Calculated properties

When CaCo2SiGe [I4mm] is calculated with HISS, the lowest optical phonon at the zone centre (negative if imaginary) is 206.1 cm⁻¹. We ran r²SCAN on the neutral germanium vacancy in tetragonal praseodymium silver germanide (PrAg2Ge2) [I4/mmm, tetragonal] (Ge-rich) and found that its unrelaxed formation energy is 1.62 eV and its change of net moment without 4f moments is 0.0 μB.